Within PET-OMat-S (machine-learned potential), Ga4AlBN2As4 (Cm) is found to have a K0 of 85 GPa.
Within DFT (r2SCAN), Ti3 Tl1 (I4/mmm) is found to have a K0 of 107 GPa.
Within DFT (r2SCAN), Co1 Na2 Se2 (Ibam) is found to have a K0 of 31 GPa.
Within DFT (r2SCAN), Ba2 Cu1 Si3 (Fmmm) is found to have a K0 of 59 GPa.